The O self-interstitial in Sm(SeO$_3$)Cl in Pnma was studied in r2SCAN with HSE06 band edges (remark: further charges may be stable), where its zero-phonon transition energy for electron capture by the q = -1 defect equals 3.04 eV, its lattice relaxation energy for electron capture by the -1 charge state equals 2.15 eV, its mean energy of the phonons coupled to electron capture by a center of charge -1 equals 31 meV, its lower-bound Huang-Rhys factor for capture of an electron by the defect with charge -1 equals 69.1, its classical electron capture barrier ΔE$_b$ (initial charge -1) equals 0.09 eV and its peak emission energy E$_{em}$ for electron capture at charge -1 (if radiative) equals 0.89 eV.
Within DD-RSH-CAM, Ta on Si's site in 4H-SiC in P63mc (site 2a at 0 0 0) (remark: further charges may be stable) is found to have a ZPL for capture of a valence-band hole (initial charge state 0) of 2.61 eV, a reorganization energy for hole capture by the q = 0 defect of 0.36 eV, a mean phonon energy of the q → q + 1 hole-capture transition with q = 0 of 82 meV, a lower bound on the HR factor for hole capture at charge 0 of 4.4, a classical barrier ΔE$_b$ for non-radiative hole capture in the 0 charge state of 3.57 eV and an emission peak energy for radiative hole capture in charge state 0 of 2.26 eV.
A vacancy on the O sublattice in rhombohedral dysprosium oxide fluoride was studied in r2SCAN with HSE06 band edges (remark: further charges may be stable), where its ZPL for capture of a valence-band hole (initial charge state +1) equals 4.22 eV, its mean phonon energy of the q → q + 1 hole-capture transition with q = +1 equals 38 meV and its emission peak energy for radiative hole capture in charge state +1 equals 2.57 eV.
Within r2SCAN with HSE06 band edges, Sb on Sn's site in Cu6Zn3Sn3Se4S8 in Cm (site 2a at 0.0 0 0.51) is found to have a ZPL for capture of a valence-band hole (initial charge state 0) of 0.53 eV, a reorganization energy for hole capture by the q = 0 defect of 0.11 eV, a mean phonon energy of the q → q + 1 hole-capture transition with q = 0 of 24 meV, a lower bound on the HR factor for hole capture at charge 0 of 4.7, a classical barrier ΔE$_b$ for non-radiative hole capture in the 0 charge state of 0.37 eV and an emission peak energy for radiative hole capture in charge state 0 of 0.41 eV.
Within r2SCAN+rVV10 with HSE06 band edges, Bi on S's site in 2H-WS2 in P63/mmc is found to have a zero-phonon transition energy for electron capture by the q = 0 defect of 1.28 eV, a lattice relaxation energy for electron capture by the 0 charge state of 0.08 eV, a peak emission energy E$_{em}$ for electron capture at charge 0 (if radiative) of 1.20 eV and a photoluminescence linewidth at 300 K for recombination of a conduction-band electron with the defect in charge state 0 of 0.15 eV.
A vacancy on the Te sublattice in Mg$_2$TeSe in P3m1 was studied in r2SCAN+rVV10 with HSE06 band edges (remark: further charges may be stable), where its zero-phonon transition energy for electron capture by the q = +1 defect equals 1.38 eV, its lattice relaxation energy for electron capture by the +1 charge state equals 0.86 eV, its mean energy of the phonons coupled to electron capture by a center of charge +1 equals 23 meV, its lower-bound Huang-Rhys factor for capture of an electron by the defect with charge +1 equals 37.2, its classical electron capture barrier ΔE$_b$ (initial charge +1) equals 0.08 eV and its peak emission energy E$_{em}$ for electron capture at charge +1 (if radiative) equals 0.52 eV.
The O self-interstitial in yttrium orthoscandate (YScO$_3$) in Ibca was studied in r2SCAN with HSE06 band edges (remark: further charges may be stable), where its zero-phonon transition energy for electron capture by the q = 0 defect equals 3.21 eV, its lattice relaxation energy for electron capture by the 0 charge state equals 3.16 eV, its mean energy of the phonons coupled to electron capture by a center of charge 0 equals 56 meV, its lower-bound Huang-Rhys factor for capture of an electron by the defect with charge 0 equals 56.7 and its classical electron capture barrier ΔE$_b$ (initial charge 0) equals 0.00 eV.
Within r2SCAN+rVV10 with HSE06 band edges, a vacancy on the As sublattice in MgIn$_2$SnAs$_4$ in I$\bar{4}$2m (remark: further charges may be stable) is found to have a ZPL for capture of a valence-band hole (initial charge state -1) of 0.68 eV, a reorganization energy for hole capture by the q = -1 defect of 0.24 eV, a mean phonon energy of the q → q + 1 hole-capture transition with q = -1 of 12 meV, a lower bound on the HR factor for hole capture at charge -1 of 19.3, a classical barrier ΔE$_b$ for non-radiative hole capture in the -1 charge state of 0.21 eV and an emission peak energy for radiative hole capture in charge state -1 of 0.44 eV.
Within r2SCAN with HSE06 band edges, a Ta-on-Ga antisite defect in strontium gallium tantalate (Sr$_2$GaTaO$_6$) in I4/m (remark: further charges may be stable) is found to have a ZPL for capture of a valence-band hole (initial charge state +1) of 4.60 eV, a reorganization energy for hole capture by the q = +1 defect of 0.76 eV, a mean phonon energy of the q → q + 1 hole-capture transition with q = +1 of 96 meV, a lower bound on the HR factor for hole capture at charge +1 of 8.0, a classical barrier ΔE$_b$ for non-radiative hole capture in the +1 charge state of 4.83 eV and an emission peak energy for radiative hole capture in charge state +1 of 3.84 eV.
The F self-interstitial in L-Mg$_2$NF was studied in r2SCAN with HSE06 band edges, where its zero-phonon transition energy for electron capture by the q = 0 defect equals 2.43 eV, its lattice relaxation energy for electron capture by the 0 charge state equals 1.13 eV, its mean energy of the phonons coupled to electron capture by a center of charge 0 equals 58 meV, its lower-bound Huang-Rhys factor for capture of an electron by the defect with charge 0 equals 19.4, its classical electron capture barrier ΔE$_b$ (initial charge 0) equals 0.38 eV and its peak emission energy E$_{em}$ for electron capture at charge 0 (if radiative) equals 1.30 eV.
Within r2SCAN with HSE06 band edges, B vacancy in CaGaO(BO3) in Ccc2 is found to have a ZPL for capture of a valence-band hole (initial charge state -1) of 3.06 eV and a classical barrier ΔE$_b$ for non-radiative hole capture in the -1 charge state of 0.26 eV.
Interstitial Zr in ZrOTe in P4/nmm was studied in r2SCAN+rVV10 with HSE06 band edges (remark: further charges may be stable), where its zero-phonon transition energy for electron capture by the q = +3 defect equals 0.80 eV, its lattice relaxation energy for electron capture by the +3 charge state equals 0.13 eV, its mean energy of the phonons coupled to electron capture by a center of charge +3 equals 35 meV and its peak emission energy E$_{em}$ for electron capture at charge +3 (if radiative) equals 0.67 eV.
Within r2SCAN with HSE06 band edges, a Mn substitutional on Sc in Sc$_3$Ga$_5$O$_{12}$ in Ia$\bar{3}$d (remark: further charges may be stable) is found to have a zero-phonon transition energy for electron capture by the q = 0 defect of 3.15 eV, a lattice relaxation energy for electron capture by the 0 charge state of 1.44 eV, a mean energy of the phonons coupled to electron capture by a center of charge 0 of 55 meV, a lower-bound Huang-Rhys factor for capture of an electron by the defect with charge 0 of 26.0 and a peak emission energy E$_{em}$ for electron capture at charge 0 (if radiative) of 1.71 eV.
F on O's site in Ag2Mo2O7 in P-1 (site 2i at 0.17 0.05 0.67) was studied in r2SCAN with HSE06 band edges (remark: further charges may be stable), where its ZPL for capture of a valence-band hole (initial charge state 0) equals 2.10 eV, its reorganization energy for hole capture by the q = 0 defect equals 0.69 eV, its mean phonon energy of the q → q + 1 hole-capture transition with q = 0 equals 68 meV, its lower bound on the HR factor for hole capture at charge 0 equals 10.1, its classical barrier ΔE$_b$ for non-radiative hole capture in the 0 charge state equals 0.72 eV and its emission peak energy for radiative hole capture in charge state 0 equals 1.41 eV.
Within r2SCAN+rVV10 with HSE06 band edges, Co on Mg's site in MgCd3Te4 in P-43m is found to have a ZPL for capture of a valence-band hole (initial charge state -1) of 1.66 eV, a reorganization energy for hole capture by the q = -1 defect of 0.18 eV, a mean phonon energy of the q → q + 1 hole-capture transition with q = -1 of 13 meV, a lower bound on the HR factor for hole capture at charge -1 of 13.5, a classical barrier ΔE$_b$ for non-radiative hole capture in the -1 charge state of 3.07 eV and an emission peak energy for radiative hole capture in charge state -1 of 1.48 eV.
Within r2SCAN with HSE06 band edges, an O substitutional on As in Ga$_{27}$As$_{26}$N in P1 (Wyckoff position 1a (0.87, 0.5, 0.22)) (remark: further charges may be stable) is found to have a ZPL for capture of a valence-band hole (initial charge state -1) of 0.78 eV and a classical barrier ΔE$_b$ for non-radiative hole capture in the -1 charge state of 0.00 eV.